formula	symmetry	functional	result
La4GeBiSe2	P2/m	r²SCAN+rVV10	lanthanum 5d occupation number per atom 2.0; lanthanum 4f occupation number per atom 0.2; centroid of the occupied La 4f PDOS (EF = 0) -1.92 eV; germanium 4s occupation number per atom 1.4; centroid of the occupied Ge 4s PDOS (EF = 0) -7.59 eV; germanium 4p occupation number per atom 3.1
C6H6Cl2KNO3S	P21/c	r²SCAN+rVV10	nitrogen 2p occupation number per atom 3.7; occupied N 2p band centre relative to the VBM -2.77 eV; hydrogen 1s occupation number per atom 0.6; occupied H 1s band centre relative to the VBM -6.11 eV; sulfur 3p occupation number per atom 1.5; occupied S 3p band centre relative to the VBM -6.99 eV
VBF5	C2/c	r²SCAN+U	vanadium 3d occupation number per atom 3.4; occupied V 3d band centre relative to the VBM -0.75 eV; boron 2p occupation number per atom 0.8; occupied B 2p band centre relative to the VBM -10.18 eV; fluorine 2p occupation number per atom 5.6; occupied F 2p band centre relative to the VBM -7.32 eV
ZnIr5Ta4	P4/mmm	r2SCAN meta-GGA	tantalum 5d occupation number per atom 3.9; centroid of the occupied Ta 5d PDOS (EF = 0) -3.07 eV; iridium 5d occupation number per atom 8.0; centroid of the occupied Ir 5d PDOS (EF = 0) -3.32 eV; zinc 3d occupation number per atom 10; centroid of the occupied Zn 3d PDOS (EF = 0) -7.14 eV
Nb2Ca4O9	P21/c	r2SCAN meta-GGA	niobium 4d occupation number per atom 2.6; occupied Nb 4d band centre relative to the VBM -3.24 eV; oxygen 2p occupation number per atom 5.1; occupied O 2p band centre relative to the VBM -1.69 eV
ScCrTeO6	P-31c	r²SCAN+U	scandium 3d occupation number per atom 1.1; occupied Sc 3d band centre relative to the VBM -3.82 eV; chromium 3d occupation number per atom 4.1; occupied Cr 3d band centre relative to the VBM -2.08 eV; tellurium 5s occupation number per atom 0.7; occupied Te 5s band centre relative to the VBM -10.12 eV
Y2H2TeSe	P-3m1	r2SCAN meta-GGA	yttrium 4d occupation number per atom 2.0; hydrogen 1s occupation number per atom 1.2; occupied H 1s band centre relative to the VBM -3.22 eV; tellurium 5s occupation number per atom 1.6; occupied Te 5s band centre relative to the VBM -10.55 eV; tellurium 5p occupation number per atom 4.5
C5H4CoNO3P	P21/c	r²SCAN+rVV10	carbon 2p occupation number per atom 2.6; occupied C 2p band centre relative to the VBM -5.58 eV; phosphorus 3p occupation number per atom 1.2; occupied P 3p band centre relative to the VBM -6.56 eV; oxygen 2p occupation number per atom 5.1; occupied O 2p band centre relative to the VBM -4.35 eV
Mn4GeAs3	Pmm2	r2SCAN meta-GGA	arsenic 4s occupation number per atom 1.8; centroid of the occupied As 4s PDOS (EF = 0) -11.54 eV; arsenic 4p occupation number per atom 3.9; centroid of the occupied As 4p PDOS (EF = 0) -3.69 eV
LaY2Pt2	P4/mbm	r2SCAN meta-GGA	lanthanum 5d occupation number per atom 2.4; centroid of the occupied La 5d PDOS (EF = 0) -2.06 eV; lanthanum 4f occupation number per atom 0.2; centroid of the occupied La 4f PDOS (EF = 0) -2.22 eV; yttrium 4d occupation number per atom 1.9; centroid of the occupied Y 4d PDOS (EF = 0) -2.45 eV
ordered Mg2In2.5Ga0.5	P4/mmm	r2SCAN meta-GGA	gallium 4p occupation number per atom 1.7; centroid of the occupied Ga 4p PDOS (EF = 0) -4.02 eV
Rb3PuBr7	Cm	r²SCAN+U	rubidium 4p occupation number per atom 6.0; occupied Rb 4p band centre relative to the VBM -9.68 eV; plutonium 6d occupation number per atom 2.3; plutonium 5f occupation number per atom 4.9; occupied Pu 5f band centre relative to the VBM -2.07 eV; bromine 4p occupation number per atom 5.5